DFT results

crystal & space group & functional & remark & excess enthalpy over a mechanical mixture of C2/m Nb$_{2}$TaW$_{6}$ and C2/m Nb$_{2}$TaMo$_{6}$ [meV/atom] \\
\hline
Nb2TaMo3W3 & Cm & HSE06 hybrid DFT & doubtful: it includes the strain energy of another functional's geometry & -3.756 \\